Task: estimate the SevenNet-0 (machine-learned potential) result for rhombohedral Hf₂CO (R3m) (remark: doubtful: it relaxed to a cell whose proportions differ from the given one's by over 8%).
Answer: volume 14.9 Å^3/atom

Task: estimate the r2SCAN+rVV10 result for Pb2LaF7 (R-3m).
Answer: volume 15.7 Å^3/atom